DFT results

Li₂Se₂O₇ (space group Pnma)
functional: HSE06
calculated minimum direct energy gap: 5.29 eV
calculated band gap with SOC: 5.29 eV

Ra3Ga3N5 (space group C2/c)
functional: HSE06
calculated minimum direct energy gap: 1.97 eV

NiO₂ (space group Fd-3m)
functional: r2SCAN+U
calculated minimum direct energy gap: 1.83 eV

KAg₂SbS₃ (space group P-1)
functional: MS2
calculated minimum direct energy gap: 1.88 eV